Computed values

trigonal AlLuTeO<sub>6</sub> (P312, no. 149) / r2SCAN / unit-cell volume: 103.6 Å³ / number of atoms in the cell: 9